First-principles data

rhombohedral FeIn(BO3)2 (R-3, no. 148), at a temperature of 600 K / r2SCAN+U / frequency below which phonons contribute 50% of κ_L in 100 nm grains 110 cm^-1 / frequency below which phonons contribute 90% of κ_L in 100 nm grains 290 cm^-1
monoclinic tantalum diarsenide (C2/m, no. 12) / HSE06 + SOC / undoped Seebeck coefficient α at 300 K (scattering rate ∝ DOS) -52 uV/K / undoped Seebeck coefficient α at 600 K (scattering rate ∝ DOS) -56 uV/K / undoped Seebeck coefficient α at 900 K (scattering rate ∝ DOS) -49 uV/K
tetragonal BaZn2Sb2 (I4/mmm, no. 139), sulfur incorporated on the antimony sublattice, site fraction 1/10 / r2SCAN / unit-cell parameter a 4.372 Å / lattice parameter c 14.27 Å / mean dopant–neighbour distance over the 4 closest atoms 2.544 Å / relative variation of the volume per atom -1.513 %
Zr3CN2 (P-6m2), neutral C interstitial, 36-atom cell / HSE12s / density of states within about 0.4 eV of the Fermi energy 0.229 states/eV per atom
21R-silicon carbide (R3m, no. 160) / r2SCAN / electron polaron coupling constant α 0.455 / stabilisation energy of the electron polaron 55 meV / electron effective mass including polaronic renormalisation 0.52 mₑ / effective LO phonon energy ħω_LO 121 meV
In0.8125Ga0.1875As0.6875P0.3125/In0.3125Al0.6875As0.9375P0.0625 heterostructure on a (001) In0.3125Al0.6875As0.9375P0.0625 substrate / HSE06 + SOC / conduction band offset ΔE_c (positive if lower in In0.8125Ga0.1875As0.6875P0.3125) 0.818 eV / valence band offset ΔE_v (positive if lower in In0.3125Al0.6875As0.9375P0.0625) 0.363 eV / theoretical bandgap of In0.8125Ga0.1875As0.6875P0.3125 0.750 eV / theoretical bandgap of In0.3125Al0.6875As0.9375P0.0625 1.93 eV
trigonal ScTi2N3 (P-3m1, no. 164) / r2SCAN / G 191 GPa / E 463 GPa
monoclinic Sr4GeTeBr2 (P2/m, no. 10) / r2SCAN+rVV10 / mean net atomic charge of Sr from Bader analysis 1.43 e / mean net atomic charge of Ge from Bader analysis -2.37 e / mean net atomic charge of Te from Bader analysis -1.50 e / mean net atomic charge of Br from Bader analysis -0.92 e